a model fitted to full electron-phonon transport (PBEsol, on bands fitted to HSE06's, with spin-orbit coupling) run on Be2Ge2As3P [C2, No. 5] finished: peak directionally averaged thermoelectric power factor for holes, predicted by a model fit to full matrix elements = 25 μW/(cm K²), optimized power factor S²σ for electron doping (directional mean, model calibrated on full matrix elements) = 20 μW/(cm K²)
a model fitted to full electron-phonon transport (PBEsol, on bands fitted to HSE06's, with spin-orbit coupling) run on zinc(II) selenide (ZnSe) [P4/nmm, No. 129], carriers: both finished: peak directionally averaged thermoelectric power factor for holes, predicted by a model fit to full matrix elements = 5.6 μW/(cm K²)
a model fitted to full electron-phonon transport (PBEsol, on bands fitted to HSE06's) run on In3AlO6 [R-3] (remark: not converged) finished: peak directionally averaged thermoelectric power factor for holes, predicted by a model fit to full matrix elements = 8.4 μW/(cm K²)